First-principles data

Ca2Pb3Sn3 (space group P-4m2)
functional: DFT-PBEsol
unit cell volume (8 atoms): 218.8 Å³

LaYO₂ (space group R3̄m, No. 166)
functional: DFT-HSE06
unit cell volume (hexagonal axes): 249.9 Å³
number of atoms in the cell: 12

La₃CuSiSe₇ (space group P6₃, No. 173)
functional: DFT-r2SCAN
unit cell volume (24 atoms): 616.9 Å³

Ba2Hg3O4I2 (space group C2/m)
functional: DFT (LDA)
unit cell volume: 506.7 Å³
number of atoms in the cell: 22
volume per atom: 23.03 Å³